crystal	case	functional	remark	total energy with respect to the Pm-3m structure [meV per atom]
cubic perovskite NiSmO3	starting from the P4/mmm structure	DFT (PBEsol)	doubtful: the cell's symmetry or starting geometry may have kept it from a lower structure	0.00